First-principles data

La2Au6Si3 in P-62m / r²SCAN / electron occupation of the 5d subshell per lanthanum atom 2.2 / mean energy of the filled lanthanum 5d states measured from the Fermi level -3.11 eV / electron occupation of the 4f subshell per lanthanum atom 0.2 / mean energy of the filled lanthanum 4f states measured from the Fermi level -2.40 eV / electron occupation of the 5d subshell per gold atom 9.6 / mean energy of the filled gold 5d states measured from the Fermi level -5.20 eV
Hf3NiAl2C in Fd-3m / r²SCAN / electron occupation of the 2p subshell per carbon atom 3.3 / mean energy of the filled carbon 2p states measured from the Fermi level -3.46 eV
ZrCr5P3 in P21/m / r²SCAN / electron occupation of the 4d subshell per zirconium atom 3.2 / mean energy of the filled zirconium 4d states measured from the Fermi level -2.92 eV / electron occupation of the 3d subshell per chromium atom 5.2 / mean energy of the filled chromium 3d states measured from the Fermi level -2.32 eV / electron occupation of the 3p subshell per phosphorus atom 3.7 / mean energy of the filled phosphorus 3p states measured from the Fermi level -5.03 eV
BaIn2Si3O10 in P21/m / r²SCAN / electron occupation of the 5p subshell per barium atom 5.9 / normalized first moment of the occupied Ba 5p projected density of states about the VBM -10.05 eV / electron occupation of the 5s subshell per indium atom 0.5 / normalized first moment of the occupied In 5s projected density of states about the VBM -5.23 eV / electron occupation of the 5p subshell per indium atom 0.7 / normalized first moment of the occupied In 5p projected density of states about the VBM -3.53 eV
Cs4LaAc3Te8 in R-3m / r2SCAN+rVV10 / electron occupation of the 5f subshell per actinium atom 0.4 / normalized first moment of the occupied Ac 5f projected density of states about the VBM -1.82 eV / electron occupation of the 5s subshell per tellurium atom 1.7 / normalized first moment of the occupied Te 5s projected density of states about the VBM -9.53 eV / electron occupation of the 5p subshell per tellurium atom 4.8 / normalized first moment of the occupied Te 5p projected density of states about the VBM -1.02 eV
Li4NiWO6 in C2 / r2SCAN+U / electron occupation of the 3d subshell per nickel atom 8.2 / normalized first moment of the occupied Ni 3d projected density of states about the VBM -2.60 eV / electron occupation of the 5d subshell per tungsten atom 3.0 / normalized first moment of the occupied W 5d projected density of states about the VBM -4.97 eV / electron occupation of the 2p subshell per oxygen atom 5.1 / normalized first moment of the occupied O 2p projected density of states about the VBM -2.85 eV
Sc2Ru3Al in P63/mmc / r²SCAN / electron occupation of the 3d subshell per scandium atom 1.8 / mean energy of the filled scandium 3d states measured from the Fermi level -1.88 eV / electron occupation of the 4d subshell per ruthenium atom 7.4 / mean energy of the filled ruthenium 4d states measured from the Fermi level -2.58 eV / electron occupation of the 3p subshell per aluminum atom 2.2 / mean energy of the filled aluminum 3p states measured from the Fermi level -3.21 eV
Cu5Au2Zn in I4/mmm / r²SCAN / electron occupation of the 3d subshell per copper atom 9.8 / mean energy of the filled copper 3d states measured from the Fermi level -2.89 eV / electron occupation of the 5d subshell per gold atom 9.8 / mean energy of the filled gold 5d states measured from the Fermi level -4.86 eV / electron occupation of the 3d subshell per zinc atom 10 / mean energy of the filled zinc 3d states measured from the Fermi level -7.69 eV